First-principles data

AuCuRhMg3Y3 (P-6) was studied in DFT (r2SCAN), where its bulk modulus B_0 equals 73 GPa.
Nb6KSe8 (P-3) was studied in r2SCAN+rVV10, where its bulk modulus B_0 equals 89 GPa.
ErAlGe (Cmcm) was studied in DFT (r2SCAN), where its bulk modulus B_0 equals 92 GPa.
Within r2SCAN+rVV10, HgSbTeF7 (P-1) is found to have a bulk modulus B_0 of 16 GPa.
Within r2SCAN+rVV10, TlCu2Te2 (I4/mmm) is found to have a bulk modulus B_0 of 40 GPa.
Within PET-OMat-S (machine-learned potential), ZrTa4 (I4/m) is found to have a bulk modulus B_0 of 151 GPa.
Within DFT (r2SCAN), AlIn2AgO5 (P-6m2) is found to have a bulk modulus B_0 of 166 GPa.
InNi2Zr2 (P4/mbm) was studied in DFT (r2SCAN), where its bulk modulus B_0 equals 139 GPa.
Within DFT (r2SCAN), Pt8La2Ge (Amm2) is found to have a bulk modulus B_0 of 172 GPa.
Within DFT (r2SCAN), Co2GdB2 (I4/mmm) is found to have a bulk modulus B_0 of 152 GPa.
Within PBEsol, Reuss's bound, as under hydrostatic pressure, barium zinc fluoride (Cmc2_1) is found to have a bulk modulus B_0 of 57 GPa.
Within DFT (r2SCAN), TmFe4Al8 (I4/mmm) is found to have a bulk modulus B_0 of 121 GPa.
InSiSe3 (P-31m) was studied in r2SCAN+rVV10, where its bulk modulus B_0 equals 33 GPa.
GaAl3Pd4 (Im-3m) was studied in DFT (PBEsol), where its bulk modulus B_0 equals 170 GPa.
SnZn2La8 (C2/m) was studied in DFT (r2SCAN), where its bulk modulus B_0 equals 38 GPa.
Within PET-OMat-S (machine-learned potential), TaNbNi4 (P-3m1) is found to have a bulk modulus B_0 of 208 GPa.
ZrLa2CaO6 (R3) was studied in DFT (PBEsol), where its bulk modulus B_0 equals 112 GPa.
Within DFT (r2SCAN), TiCs2GeO5 (R3) is found to have a bulk modulus B_0 of 29 GPa.
AgCa2Si (R3m) was studied in r2SCAN+rVV10, where its bulk modulus B_0 equals 30 GPa.
Within r2SCAN+rVV10, La4TeSeS2 (P2/m) is found to have a bulk modulus B_0 of 75 GPa.
Within DFT (r2SCAN), Ni3Rh2B2 (C2/m) is found to have a bulk modulus B_0 of 252 GPa.
Within PET-OMat-S (machine-learned potential), AlAg8 (C2/m) is found to have a bulk modulus B_0 of 89 GPa.
IrCoSrAs2 (I-4m2) was studied in DFT (r2SCAN), where its bulk modulus B_0 equals 77 GPa.
PbGa5Ba5 (P-6m2) was studied in DFT (r2SCAN), where its bulk modulus B_0 equals 32 GPa.